{"compound": "hexagonal Mg5CdO6", "space_group": "P-6m2", "method": "hybrid DFT (HSE06)", "calculated smallest direct gap [eV]": 3.270, "median energy of the optical transitions [eV]": 11.85}
{"compound": "tetragonal TiNb2Pt", "space_group": "P42/mmc", "method": "DFT (r2SCAN)", "shear modulus [GPa]": 99.0, "Young's modulus [GPa]": 256, "Poisson ratio": 0.29, "density [g/cm³]": 10.6, "hydrostatic bulk modulus [GPa]": 203, "universal anisotropy index": 0.39}
{"compound": "monoclinic Na2ZnSnO4", "space_group": "P2/m", "method": "DFT (r2SCAN)", "energy of formation [eV/atom]": -1.82}
{"compound": "orthorhombic Al5Sb3Te3", "space_group": "Pmm2", "method": "hybrid DFT (HSE06)", "calculated band gap [eV]": 1.50}
{"compound": "rhombohedral SrCaIrGa", "space_group": "R3m", "method": "r²SCAN+rVV10", "absorption of a small sphere in water (400 to 700 nm) [μm²/μm³]": 25, "absorption of a small sphere in water (700 to 1350 nm) [μm²/μm³]": 13}
{"compound": "tetragonal Li2RuF6", "space_group": "P42/mnm", "method": "DFT (r2SCAN)", "bulk over shear modulus": 1.82, "longitudinal sound speed [km/s]": 4.98, "transverse sound speed [km/s]": 2.81, "mean sound speed [km/s]": 3.12, "Debye temperature [K]": 421, "minimum lattice thermal conductivity [W/(m K)]": 1.2}
{"compound": "RbVO2(SeO4)·3H2O", "space_group": "P21", "system": "holes", "method": "r²SCAN+SOC", "remark": "The holes are so heavy that they may hop rather than move in bands, which the calculation assumes", "Seebeck coefficient at 600 K (doping 1e+18 per cm³) [μV/K]": 786, "Seebeck coefficient at 600 K (doping 1e+19 per cm³) [μV/K]": 588, "Seebeck coefficient at 600 K (doping 1e+20 per cm³) [μV/K]": 389, "Seebeck coefficient at 600 K (doping 1e+21 per cm³) [μV/K]": 184}
{"compound": "K2NiF4-type distrontium ruthenate", "method": "TM", "density of states within about 0.4 eV of the Fermi level [states/eV per atom]": 0.478}
{"compound": "monoclinic SbAsTe3", "space_group": "C2/m", "method": "r²SCAN+rVV10", "volume [Å³/atom]": 31.4}
{"compound": "Co2Fe", "space_group": "C2/c", "system": "+1.2% uniaxial strain along [010]", "method": "DFT (PBEsol)", "volume [Å³/atom]": 10.7}
{"compound": "monoclinic Na2Sc2TiSe6", "space_group": "C2/m", "method": "r²SCAN shifted to the HSE06 gap", "calculated onset above band gap [eV]": 0.38, "onset of direct absorption at 10 per μm [eV]": 1.80, "direct absorption at 589 nm [per μm]": 14, "efficiency of an ideal solar cell 0.5 μm thick by direct absorption [%]": 21.2}
{"compound": "monoclinic CaSnGeO5", "space_group": "C2/c", "method": "DFT (r2SCAN)", "remark": "elastically unstable", "density [g/cm³]": 5.03}
{"compound": "monoclinic Ba6Te5Se", "space_group": "C2/m", "system": "at 600 K", "method": "r²SCAN+rVV10", "lattice thermal conductivity within one 100 nm grain (a) [W/(m K)]": 1.9, "lattice thermal conductivity within one 100 nm grain (b) [W/(m K)]": 1.7, "lattice thermal conductivity within one 100 nm grain (c) [W/(m K)]": 1.9}
{"compound": "trigonal Cs2NiIrO6", "space_group": "P-3m1", "method": "r²SCAN+U", "electrons per atom (filled shells, O 2p)": 4.8, "band centre from the valence band top (filled shells, O 2p) [eV]": -2.75}
{"compound": "epsilon-Cu3Sn", "space_group": "Cmcm", "method": "DFT (r2SCAN)", "states at Fermi level with spin-orbit coupling [per eV per atom]": 0.26}
{"compound": "crystalline Mo3YN4/a-HfO2, with 7 interfacial O atoms per nm²", "method": "r²SCAN with HSE06 band edges", "remark": "a learned potential made the glass; doubtful", "hole barrier [eV]": 3.951}
{"compound": "monoclinic CsTlGeO4", "space_group": "P21/m", "method": "DFT (r2SCAN)", "mean electron mass [m_e]": 0.45}
{"compound": "Mg5Ag4Au", "space_group": "P4/mmm", "method": "DFT (r2SCAN)", "permittivity at 633 nm (ε1)": -18, "permittivity at 633 nm (ε2)": 21}
{"compound": "Ba2Pd2Sn", "space_group": "Fdd2", "method": "DFT (r2SCAN)", "resistivity times mean free path along worst axis [×10⁻¹⁶ Ω m²]": 474}
{"compound": "hexagonal indium monotelluride (InTe)", "space_group": "P63/mmc", "method": "SCAN", "density of states within about 0.4 eV of the Fermi level [states/eV per atom]": 0.305}
{"compound": "cubic HfWMn2", "space_group": "Fm-3m", "method": "DFT (r2SCAN)", "nearest neighbours (Hf–Mn) [Å]": 2.64, "nearest neighbours (W–Mn) [Å]": 2.64}
{"compound": "triclinic C23H16O", "space_group": "P-1", "method": "r²SCAN+rVV10", "energy above hull [meV/atom]": 176, "cohesive energy [eV/atom]": 5.46, "density [g/cm³]": 1.36}
{"compound": "rhombohedral La3BiTe3", "space_group": "R-3", "method": "r²SCAN+rVV10", "quadrupole coupling size (Bi) [MHz]": 30.0, "highest NQR line (Bi) [MHz]": 5.01, "field gradient Vzz (Te) [×10²¹ V/m²]": -3.92, "field gradient's asymmetry (Te)": 0.84}
{"compound": "VSi2O6", "space_group": "C2/c", "method": "r²SCAN+U", "Curie temperature [K]": 10, "mean field temperature [K]": 19, "Curie Weiss temperature [K]": 19, "magnon bandwidth [meV]": 17, "spin wave stiffness [meV Å²]": 22, "exchange stiffness [pJ/m]": 0.09}
{"compound": "Ca2AgSi3", "space_group": "Fmmm", "method": "r²SCAN+SOC", "remark": "The undoped crystal's own electrons and holes change the coefficient by 10 μV/K or more up to 10²¹ per cm³ at 300 K, up to 10²¹ at 600 K and up to 10²¹ at 900 K, and the second set's often at heavier doping and lower temperature too. Those values, of which some even have their sign reversed, hang on the overlap, and on giving electrons and holes the same relaxation time. r2SCAN can close a real gap. HSE06 gives these bands no gap", "undoped Seebeck coefficient (a, 300 K) [μV/K]": -4, "undoped Seebeck coefficient (a, 600 K) [μV/K]": -12, "undoped Seebeck coefficient (a, 900 K) [μV/K]": -22, "undoped Seebeck coefficient (b, 300 K) [μV/K]": 6, "undoped Seebeck coefficient (b, 600 K) [μV/K]": 12, "undoped Seebeck coefficient (b, 900 K) [μV/K]": 17}
{"compound": "Mn2CoRhZn4", "space_group": "P4/mmm", "system": "1 + 1 superlattice", "method": "MACE-MPA-0 (machine-learned potential)", "elastic constant C44 [GPa]": 90.02, "Poisson's ratio (Hill average)": 0.326}
{"compound": "tetragonal Cu3AlS4", "space_group": "I-42m", "system": "+1.5% uniaxial strain along [001]", "method": "DFT (r2SCAN)", "lowest optical phonon at the zone centre (negative if imaginary) [cm⁻¹]": 96.97}
{"compound": "orthorhombic aluminum oxyfluoride (AlOF)", "space_group": "Pnma", "method": "DFT (r2SCAN)", "electronic permittivity": 2.40, "ionic permittivity": 4.00, "refractive index": 1.55, "birefringence": 0.014, "reflectance below the gap": 0.046, "electronic polarisability [Å³ per formula unit]": 2.34}
{"compound": "orthorhombic Ba3Zn2Sn3", "space_group": "Cmcm", "method": "DFT (r2SCAN)", "states at the Fermi level [per eV per atom]": 0.51}
{"compound": "rhombohedral GaAl3O6", "space_group": "R-3", "method": "DFT (r2SCAN)", "field gradient Vzz (Ga) [×10²¹ V/m²]": 2.50, "field gradient's asymmetry (Ga)": 0.00, "quadrupole coupling size (Ga) [MHz]": 10.3, "highest NQR line (Ga) [MHz]": 5.16}
{"compound": "triclinic BaAgW2O8", "space_group": "P-1", "method": "DFT (r2SCAN)", "field gradient Vzz (Ag) [×10²¹ V/m²]": -3.39, "field gradient's asymmetry (Ag)": 0.53, "field gradient Vzz (Ba) [×10²¹ V/m²]": -13.3, "field gradient's asymmetry (Ba)": 0.80, "quadrupole coupling size (Ba) [MHz]": 76.2, "highest NQR line (Ba) [MHz]": 42.0}
{"compound": "orthorhombic BaRhOF4", "space_group": "Pbcm", "method": "DFT (r2SCAN)", "mean Bader charge (Ba) [e]": 1.76, "mean Bader charge (Rh) [e]": 1.83, "mean Bader charge (O) [e]": -0.82, "mean Bader charge (F) [e]": -0.69}